Fe₃V₃C (Fd3̄m) was studied in DFT (r2SCAN), where its magnetic moment per atom equals 0.66 Bohr magnetons per atom. Ti2Ru (P-3m1) was studied in hybrid DFT (HSE06), where its magnetic moment per atom equals 0.49 Bohr magnetons per atom.